Computed values

| Compound | Space group | Functional | Remark | Result |
|---|---|---|---|---|
| Si₂C | I-4m2 | MACE-MPA-0 (machine-learned potential) | doubtful: it relaxed to a cell whose proportions differ from the given one's by over 8% | unit-cell volume (Z = 4) 156.3 Å³ |
| Au₅Mg₄LiGe₅ | P6₃mc | r²SCAN | - | unit-cell volume (30 atoms) 581.4 Å³; volume per atom 19.38 Å³ |